{"formula": "Sc2Te2S", "sg": "C2/c", "xc": "HISS+SOC", "volume of the unit cell (20 atoms) [Å³]": 529.0}
{"formula": "CuInPd2", "sg": "Fm-3m", "xc": "PBEsol", "volume of the conventional unit cell [Å³]": 239.9, "number of atoms in the cell": 16}